Calculated properties

Crystal & Space group & System & Functional & Remark & Result \\
\hline
LiI·2H₂O & P-1 & - & r2SCAN+rVV10 & - & atomic volume 12.7 Å^3/atom \\
PtZrY & Pnma & - & DFT-r2SCAN & - & atomic volume 22.9 Å^3/atom \\
Ir(100) (Fm-3m)/BaSnO₃(100) (Pm-3m) stack, fit 2 & - & - & r2SCAN+rVV10 with HSE06 band edges & this method failed a lab check: a barrier's change between two metals on one substrate & Schottky barrier to the conduction band 0.403 eV; Schottky barrier to the valence band 2.18 eV \\
RhFe₃ & P4/mmm & - & DFT-r2SCAN & - & slope of ln(magnetic moment) vs. ln(volume) 0.36; bulk modulus (K) 201 GPa \\
Ba2NdMoO6 & P-1 & - & r2SCAN+U & - & maximum atomic-sphere spin moment excluding 4f moments 0.52 μB \\
ordered Cs₀.₅Rb₁.₅CoO₂ & Amm2 & - & DFT-r2SCAN & - & lowest optical phonon frequency at Γ (imaginary shown as negative) 39.75 1/cm \\
Ni3AuSn2Bi & P1 & - & PBEsol+DMFT & - & max. long-lived d moment (PM state) 0.060 μB; highest instantaneous on-site magnetic moment of the d electrons 0.969 μB; quasi-particle mass in units of the bare band mass 1.230 \\
Mg3Cu2AgIn3 & P-62m & - & DFT-r2SCAN & - & average Mg Bader charge 1.54 e; average Cu Bader charge -0.77 e; average Ag Bader charge -1.67 e; average In Bader charge -0.47 e \\
amorphous Ta₂O₅-Nb₂O₅ (molar ratio 92:8) & - & - & r2SCAN+rVV10 & a learned potential made the glass & material density 7.076 g/cm^3; modulus of elasticity in tension 85.849 GPa; average cation coordination 5.643; average nearest-neighbor bond length 1.957 angstrom; energy of formation from the elements -3.006 eV atom⁻¹ \\
Cu₂BaF₈ & I-4 & - & DFT-r2SCAN & - & bulk-to-shear modulus ratio 3.14; longitudinal speed of sound 3.08 km/s; speed of sound (transverse waves) 1.45 km/s; average sound speed v_avg 1.64 km/s; Debye temperature 200 K; κ_L,min 0.56 W/(m K) \\
ScBN₂ & R3m & - & DFT-HSE06 & - & computed electronic band gap 2.95 eV \\
Ni₄LaSi₄ & I4/m & - & DFT-r2SCAN & - & resistivity–mean free path product along the worst axis 23.0 ×10⁻¹⁶ Ω m² \\
ordered NiGe₀.₅Si₀.₅ & Pmc2₁ & - & LAK & doubtful & average DOS within approximately ±0.2 eV of the Fermi level 0.248 states/eV per atom \\
Ba₄KSb₃O & I4/mcm & neutral antimony-site vacancy (V_Sb), Wyckoff position 8h (0.38, 0.88, 0), in the Sb-rich limit & r2SCAN+rVV10 & - & formation energy E_f 2.42 eV \\
zinc-blende ZnS & F-43m & Sb on S's site & DD-RSH-CAM & - & emission FWHM at room temperature for electron capture in charge state 0 0.40 eV \\
In₂WTi₃ & P4/mmm & - & DFT-HSE06 & - & computed electronic band gap 0.00 eV \\